Computed values

At the r2SCAN meta-GGA level, Ti₆GaSb [Pm3̄] shows a formation energy from the elements of -0.38 eV per atom. According to r2SCAN meta-GGA, sodium yttrium double carbonate [C2/c] has a formation energy from the elements of -2.28 eV per atom. Experimentally, ZnSeO3 (phase not stated) has a formation enthalpy of -155.9 kcal/mol (298 K). At the vdW-DF2 level, ZnSeO3 [Pbca] shows a formation energy from the elements of -1.19 eV per atom. At the r2SCAN meta-GGA level, SrTa₂Ir₂ [I4/mmm] shows a formation energy from the elements of -0.54 eV per atom. At the r2SCAN+rVV10 level, Na2Ir(OH)6 [P-1] shows a formation energy from the elements of -1.22 eV per atom. At the DFT (PBEsol) level, HfTaVSi₆ [P2] shows a formation energy from the elements of -0.57 eV per atom. At the r2SCAN meta-GGA level, PdSnGe [Cmce] shows a formation energy from the elements of -0.20 eV per atom. According to PBE0, dwornikite (NiSO₄·H₂O) has a formation energy from the elements of -1.40 eV per atom. At the DFT (PBEsol) level, zircon-type holmium vanadate shows a formation energy from the elements of -3.11 eV per atom. At the r2SCAN meta-GGA level, ScTaFe₂ [P4/mmm] shows a formation energy from the elements of 0.01 eV per atom. According to MS1, Rb2HfCl2I4 [C2/m] has a formation energy from the elements of -1.59 eV per atom. At the LAK level, TaOF₂ [P4/mmm] (remark: doubtful: it includes the strain energy of another functional's geometry) shows a formation energy from the elements of -3.08 eV per atom.